Q: What does r²SCAN give for rubidium tetrafluoroaurate (P4/mbm, no. 127)?
A: The unit cell volume is 227.0 Å³, the number of atoms in the cell is 12 and the volume per atom is 18.92 Å³.